crystal of WS2 grown at anion share 0.8 and a temperature of 1100 °C, with niobium doping of 10^20.7 per cm³ by VASP (PBEsol with hybrid band edges) -> log10 of the holes per cm³ 20.70, log10 of the solubility per cm³ 20.50, supersaturation 0.140 eV
UBaRbTe3 (No. 12) by GGA-PBE -> density 5.67 g/cm³, energy above competing phases 30 meV/atom, cohesive energy 3.83 eV/atom
KCu2NbS4 (Ama2) by GGA-PBE -> density 3.28 g/cm³, energy above competing phases -4 meV/atom, cohesive energy 4.26 eV/atom
gray tin (tin), P = 0.5 GPa by GGA-PBE -> density of states within about 0.2 eV of the Fermi level 0.079 states/eV per atom
MgCoH3 (Pnma) by r²SCAN -> largest atomic moment 1.20 μB, magnetisation 0.00 T, lead of parallel spins over the best other order -217 meV per magnetic atom
CuAgLi2O4 (No. 13), without spin polarization by r²SCAN -> volume 10 Å³/atom
LaPtAs (P-6m2) by r²SCAN -> net moment 0.0 μB/atom
Ti2N2O (Cc), (010) surface, 10.2 Å film by MACE-MPA-0 (machine-learned potential) -> surface energy 1.3 J/m2
half-Heusler RuNbSb (No. 216) by GGA-PBEsol -> Poisson's ratio (Hill average) 0.331, longitudinal speed of sound in a polycrystal 5.542 km/s, transverse speed of sound in a polycrystal 2.787 km/s, elastic Debye temperature 348.0 K
Pb2Sn2SeS3 (Fmm2) by r²SCAN -> highest zone-centre vibration of the computed cell 192.1 cm⁻¹
PdNi (No. 141) by PET-OMat-S (machine-learned potential) (remark: without LO-TO splitting) -> top optical phonon 238 cm-1
n = 3 Ruddlesden–Popper Ti3Sr4O10, +0.8% axial strain in the [100] direction by PET-OMat-S (machine-learned potential) -> volume 13 Å³/atom
scandium carbodiimide (Sc2(CN2)3) (No. 191) by r²SCAN -> net moment 0.0 μB/atom
Cd2As3I (No. 15) by r2SCAN+rVV10 -> density-of-states mass of the electrons 0.49 mₑ, electron mass in the lightest direction 0.21 mₑ, electron mass in the heaviest direction 0.63 mₑ, electrons' distance to the next band at their edge 1.09 eV, density-of-states mass of the holes 1.01 mₑ, hole mass in the lightest direction 0.41 mₑ
In7Au6La5 (No. 38) by r²SCAN -> shear modulus 32 GPa, Young's modulus 85 GPa
WAlCoO6 (No. 149) by HSE06 -> calculated least direct gap 2.81 eV